DFT (r2SCAN) gives Sr3InSn3 (C2/m) (remark: metallic, and in good metals electrons carry most of the heat) a bulk over shear modulus of 1.96, a longitudinal sound speed of 3.42 km/s, a transverse sound speed of 1.88 km/s, a mean sound speed of 2.10 km/s, a Debye temperature of 195 K and a minimum lattice thermal conductivity of 0.39 W/(m K).

DFT (r2SCAN) predicts that HfTiMnIn (P4mm) (remark: metallic, and in good metals electrons carry most of the heat) has a bulk over shear modulus of 1.89, a longitudinal sound speed of 4.20 km/s, a transverse sound speed of 2.34 km/s, a mean sound speed of 2.60 km/s, a Debye temperature of 295 K and a minimum lattice thermal conductivity of 0.72 W/(m K).

DFT (r2SCAN) gives MgMoRh₆ (P4/mmm) (remark: metallic, and in good metals electrons carry most of the heat) a bulk over shear modulus of 1.78, a longitudinal sound speed of 6.18 km/s, a transverse sound speed of 3.50 km/s, a mean sound speed of 3.89 km/s, a Debye temperature of 480 K and a minimum lattice thermal conductivity of 1.3 W/(m K).

r2SCAN+U gives Sr₃NiIrO₆ (R-3c) a bulk over shear modulus of 2.10, a longitudinal sound speed of 5.37 km/s, a transverse sound speed of 2.90 km/s, a mean sound speed of 3.24 km/s, a Debye temperature of 405 K and a minimum lattice thermal conductivity of 1.1 W/(m K).

DFT (r2SCAN) gives Ca₂Cu₂Al (C2/c) (remark: metallic, and in good metals electrons carry most of the heat) a bulk over shear modulus of 2.22, a longitudinal sound speed of 4.79 km/s, a transverse sound speed of 2.54 km/s, a mean sound speed of 2.84 km/s, a Debye temperature of 306 K and a minimum lattice thermal conductivity of 0.72 W/(m K).

r2SCAN+rVV10 predicts that VS₃ (P2₁/m) has a bulk over shear modulus of 1.72, a longitudinal sound speed of 4.74 km/s, a transverse sound speed of 2.72 km/s, a mean sound speed of 3.02 km/s, a Debye temperature of 344 K and a minimum lattice thermal conductivity of 0.83 W/(m K).

DFT (r2SCAN) predicts that RhGe₂ (C2/m) (remark: metallic, and in good metals electrons carry most of the heat) has a bulk over shear modulus of 1.98, a longitudinal sound speed of 5.25 km/s, a transverse sound speed of 2.89 km/s, a mean sound speed of 3.22 km/s, a Debye temperature of 379 K and a minimum lattice thermal conductivity of 0.96 W/(m K).

DFT (r2SCAN) gives Tm₃Ni₆Al₂ (Im-3m) (remark: metallic, and in good metals electrons carry most of the heat) a bulk over shear modulus of 1.86, a longitudinal sound speed of 4.71 km/s, a transverse sound speed of 2.64 km/s, a mean sound speed of 2.94 km/s, a Debye temperature of 352 K and a minimum lattice thermal conductivity of 0.90 W/(m K).

DFT (r2SCAN) gives NaInMo₂O₈ (P-1) a bulk over shear modulus of 2.41, a longitudinal sound speed of 3.75 km/s, a transverse sound speed of 1.94 km/s, a mean sound speed of 2.17 km/s, a Debye temperature of 257 K and a minimum lattice thermal conductivity of 0.68 W/(m K).

DFT (r2SCAN) predicts that zircon-type holmium orthoarsenate has a bulk over shear modulus of 2.32, a longitudinal sound speed of 5.98 km/s, a transverse sound speed of 3.13 km/s, a mean sound speed of 3.50 km/s, a Debye temperature of 445 K and a minimum lattice thermal conductivity of 1.2 W/(m K).

DFT (r2SCAN) gives Ti4CBi2 (I4/mmm) (remark: metallic, and in good metals electrons carry most of the heat) a bulk over shear modulus of 2.10, a longitudinal sound speed of 4.18 km/s, a transverse sound speed of 2.25 km/s, a mean sound speed of 2.52 km/s, a Debye temperature of 282 K and a minimum lattice thermal conductivity of 0.69 W/(m K).

DFT (r2SCAN) predicts that BaMgInGa2 (I-4m2) (remark: metallic, and in good metals electrons carry most of the heat) has a bulk over shear modulus of 1.24, a longitudinal sound speed of 4.18 km/s, a transverse sound speed of 2.61 km/s, a mean sound speed of 2.87 km/s, a Debye temperature of 291 K and a minimum lattice thermal conductivity of 0.61 W/(m K).

DFT (r2SCAN) gives La2W2N5 (P4/mmm) (remark: metallic, and in good metals electrons carry most of the heat) a bulk over shear modulus of 1.85, a longitudinal sound speed of 6.14 km/s, a transverse sound speed of 3.44 km/s, a mean sound speed of 3.83 km/s, a Debye temperature of 478 K and a minimum lattice thermal conductivity of 1.3 W/(m K).

DFT (r2SCAN) predicts that Zr₃Zn₂Ga₄ (C2/m) (remark: metallic, and in good metals electrons carry most of the heat) has a bulk over shear modulus of 1.54, a longitudinal sound speed of 5.53 km/s, a transverse sound speed of 3.26 km/s, a mean sound speed of 3.61 km/s, a Debye temperature of 417 K and a minimum lattice thermal conductivity of 1.0 W/(m K).

DFT (r2SCAN) gives CeCo₂P₂ (I4/mmm) (remark: metallic, and in good metals electrons carry most of the heat) a bulk over shear modulus of 1.27, a longitudinal sound speed of 6.17 km/s, a transverse sound speed of 3.83 km/s, a mean sound speed of 4.22 km/s, a Debye temperature of 517 K and a minimum lattice thermal conductivity of 1.3 W/(m K).

DFT (r2SCAN) gives LT-magnesium nickel hydride a bulk over shear modulus of 1.42, a longitudinal sound speed of 6.35 km/s, a transverse sound speed of 3.83 km/s, a mean sound speed of 4.23 km/s, a Debye temperature of 594 K and a minimum lattice thermal conductivity of 1.7 W/(m K). Experiment gives it a Debye temperature of 520 K (Ni-site Debye temperature only, from gamma-ray scattering, nuclear resonant photon scattering).

r2SCAN+U gives CrZrSbO₆ (P4₂nm) a bulk over shear modulus of 2.05, a longitudinal sound speed of 7.81 km/s, a transverse sound speed of 4.25 km/s, a mean sound speed of 4.74 km/s, a Debye temperature of 624 K and a minimum lattice thermal conductivity of 1.8 W/(m K).

r2SCAN+rVV10 gives PtSnS₄ (P2/m) a bulk over shear modulus of 1.55, a longitudinal sound speed of 3.69 km/s, a transverse sound speed of 2.17 km/s, a mean sound speed of 2.41 km/s, a Debye temperature of 260 K and a minimum lattice thermal conductivity of 0.59 W/(m K).

DFT (r2SCAN) gives wurtzite-stannite Cu₂HgSiSe₄ a bulk over shear modulus of 2.57, a longitudinal sound speed of 4.01 km/s, a transverse sound speed of 2.03 km/s, a mean sound speed of 2.28 km/s, a Debye temperature of 240 K and a minimum lattice thermal conductivity of 0.56 W/(m K).

DFT (r2SCAN) gives Hf₃NiPt₂Al₃ (P-62m) (remark: metallic, and in good metals electrons carry most of the heat) a bulk over shear modulus of 1.96, a longitudinal sound speed of 4.93 km/s, a transverse sound speed of 2.72 km/s, a mean sound speed of 3.03 km/s, a Debye temperature of 352 K and a minimum lattice thermal conductivity of 0.88 W/(m K).

DFT (r2SCAN) predicts that NdPtSb (P63mc) (remark: metallic, and in good metals electrons carry most of the heat) has a bulk over shear modulus of 2.47, a longitudinal sound speed of 3.76 km/s, a transverse sound speed of 1.93 km/s, a mean sound speed of 2.16 km/s, a Debye temperature of 222 K and a minimum lattice thermal conductivity of 0.50 W/(m K).

r2SCAN+U predicts that Y₃VO₅(OH)₃ (P2₁/m) has a bulk over shear modulus of 2.13, a longitudinal sound speed of 6.62 km/s, a transverse sound speed of 3.56 km/s, a mean sound speed of 3.97 km/s, a Debye temperature of 535 K and a minimum lattice thermal conductivity of 1.6 W/(m K).

DFT (r2SCAN) predicts that Y4Ru2Pd (R-3m) (remark: metallic, and in good metals electrons carry most of the heat) has a bulk over shear modulus of 2.98, a longitudinal sound speed of 4.32 km/s, a transverse sound speed of 2.08 km/s, a mean sound speed of 2.34 km/s, a Debye temperature of 246 K and a minimum lattice thermal conductivity of 0.59 W/(m K).

DFT (r2SCAN) gives Ba₃Bi₂O₆ (P-1) a bulk over shear modulus of 1.91, a longitudinal sound speed of 3.12 km/s, a transverse sound speed of 1.73 km/s, a mean sound speed of 1.93 km/s, a Debye temperature of 208 K and a minimum lattice thermal conductivity of 0.48 W/(m K).

r2SCAN+rVV10 gives Pr(NH2SO3)3·2H2O (P-1) a bulk over shear modulus of 1.78, a longitudinal sound speed of 4.26 km/s, a transverse sound speed of 2.42 km/s, a mean sound speed of 2.69 km/s, a Debye temperature of 370 K and a minimum lattice thermal conductivity of 1.1 W/(m K).

DFT (r2SCAN) predicts that VMoAs₂ (Pmc2₁) (remark: metallic, and in good metals electrons carry most of the heat) has a bulk over shear modulus of 1.41, a longitudinal sound speed of 5.74 km/s, a transverse sound speed of 3.47 km/s, a mean sound speed of 3.83 km/s, a Debye temperature of 453 K and a minimum lattice thermal conductivity of 1.1 W/(m K).

DFT (r2SCAN) predicts that CaPuO2I (P21/m) has a bulk over shear modulus of 2.53, a longitudinal sound speed of 3.21 km/s, a transverse sound speed of 1.63 km/s, a mean sound speed of 1.83 km/s, a Debye temperature of 191 K and a minimum lattice thermal conductivity of 0.44 W/(m K).

DFT (r2SCAN) gives ThV₂O₇·2H₂O (P-1) a bulk over shear modulus of 2.08, a longitudinal sound speed of 4.64 km/s, a transverse sound speed of 2.51 km/s, a mean sound speed of 2.80 km/s, a Debye temperature of 366 K and a minimum lattice thermal conductivity of 1.0 W/(m K).

r2SCAN+U gives FeGeF₆ (P-1) a bulk over shear modulus of 1.66, a longitudinal sound speed of 3.70 km/s, a transverse sound speed of 2.14 km/s, a mean sound speed of 2.37 km/s, a Debye temperature of 307 K and a minimum lattice thermal conductivity of 0.84 W/(m K).

DFT (r2SCAN) gives wurtzite BeO (P63mc) a bulk over shear modulus of 1.35, a longitudinal sound speed of 12.2 km/s, a transverse sound speed of 7.42 km/s, a mean sound speed of 8.20 km/s, a Debye temperature of 1285 K and a minimum lattice thermal conductivity of 4.2 W/(m K). In the lab, it shows a longitudinal speed of sound of 12.05 km/s (bromellite, polycrystal, 298 K, ultrasonic interferometry), a transverse speed of sound of 7.03 km/s (ceramic, Thermalox grade, sample density 2.84 g/cm3) and a Debye temperature of 1173 K.

r2SCAN+U gives Ti2VO2(PO4)2 (P21/c) a bulk over shear modulus of 1.71, a longitudinal sound speed of 7.44 km/s, a transverse sound speed of 4.26 km/s, a mean sound speed of 4.74 km/s, a Debye temperature of 621 K and a minimum lattice thermal conductivity of 1.7 W/(m K).

DFT (r2SCAN) predicts that beta-uranyl sulfate (P2₁/c) has a bulk over shear modulus of 1.44, a longitudinal sound speed of 3.23 km/s, a transverse sound speed of 1.94 km/s, a mean sound speed of 2.15 km/s, a Debye temperature of 256 K and a minimum lattice thermal conductivity of 0.64 W/(m K).